SevenNet-0 (machine-learned potential) gives LiCuGa2Se4 (I-4) a unit cell volume of 372.0 Å³ and a number of atoms in the cell of 16.
DFT (r2SCAN) predicts that intermetallic TaCo$_{3}$Ga$_{2}$ (P4/mmm) has a unit cell volume of 76.02 Å³ and a number of formula units Z of 1.
DFT (r2SCAN) predicts that Cd$_{4}$AsSe$_{2}$I (C2) has a unit cell volume (16 atoms) of 498.8 Å³.
DFT (r2SCAN) predicts that the copper zinc germanide Cu$_{2}$ZnGe$_{2}$ (P-3m1) has a unit cell volume of 162.3 Å³, a number of formula units Z of 2 and a volume per atom of 16.23 Å³.